Computed values

Within r2SCAN, RhGdH6 (R-3m) (remark: another spin order may be lower) is found to have a magnetic moment of 7.00 μB/formula unit. Within HSE06, FeLa2ScO6 (R-3) (remark: not the ground state) is found to have a magnetic moment of 3.0 μB/formula unit. Ba2Pt (P-3m1) was studied in r2SCAN, where its magnetic moment equals 0.00 μB/formula unit. Within PBEsol, Al2NiCoIr2Hf2 (P-4m2) (remark: other calculations of this phase find no net moment) is found to have a total spin moment of 1.06 μB per formula unit. Within r2SCAN, Fe2USiC (Cmcm) is found to have a total magnetization of 0.00 μB per formula unit. Al3Pd4 (R-3) was studied in r2SCAN, where its net moment equals 0.00 μB/formula unit. Within r2SCAN, LiZn6NbMo16O56 (P1) (remark: the magnetic order is undecided) is found to have a total magnetic moment of 2.00 μB/formula unit. Ba7AgB6O18 (P-1) was studied in r2SCAN, where its total spin moment per formula unit equals 1.00 μB. LaBiRuAlO6 (R3) was studied in BEEF-vdW (remark: another spin order may be lower), where its net magnetic moment equals 1.0 μB/formula unit. NaCu3S8 (R-3) was studied in r2SCAN (remark: the magnetic order is undecided), where its net magnetic moment equals 0.53 μB per formula unit. Within r2SCAN+D4, AgLuSe2 (P2_12_12_1) is found to have a net magnetic moment of 0.00 μB per formula unit. ZnNi12As3 (P4/mmm) was studied in r2SCAN, where its total spin moment equals 0.00 μB per formula unit. Within r2SCAN, RuVB2 (Pmc2_1) (remark: the magnetic order is undecided) is found to have a total spin moment per formula unit of 0.00 μB. Zr2PuNa2S6 (C2/m) was studied in r2SCAN, where its net moment per formula unit equals 0.00 μB. Within r2SCAN+rVV10, InRhB2O6 (R-3) is found to have a total magnetization of 0.00 μB per formula unit. PtYBa2O6 (Fm-3m) was studied in r2SCAN, where its total spin moment equals 1.0 μB per formula unit.